| crystal | symmetry | case | functional | result |
|---|---|---|---|---|
| BeZnS2 | P3m1 | -2% uniaxial strain along [0001] | PBE0@PBE | calculated bandgap 5.04 eV |
| NaLiSi3O7 | Pca2_1, no. 29 | - | r²SCAN | density ρ 2.47 g/cm³; E_compound − E_competing phases 23 meV per atom; cohesive energy 5.86 eV/atom |